Q: What does r2SCAN+rVV10 give for In2HfBr6 in P-3, trigonal?
A: The calculated Kane parameter Ep for the transition across the lowest direct bandgap is 0.58 eV.

Q: What does r²SCAN give for KNi5AlAs2 in P4/mmm?
A: The volume per atom is 16 A^3/atom.